{"formula": "YTlGeI6", "sg": "P312", "xc": "DFT (r2SCAN)", "unit cell volume [Å³]": 394.9, "number of atoms in the cell": 9}
{"formula": "TaP", "sg": "I4_1md", "xc": "DFT-PBEsol", "unit cell volume (8 atoms) [Å³]": 123.5}
{"formula": "Mg3BN3", "sg": "P4/mmm", "xc": "DFT (r2SCAN)", "unit cell volume (7 atoms) [Å³]": 74.30}
{"formula": "ScMnZnS4", "sg": "Imma", "xc": "DFT (r2SCAN)", "unit cell volume [Å³]": 546.8, "number of formula units Z": 4, "volume per atom [Å³]": 19.53}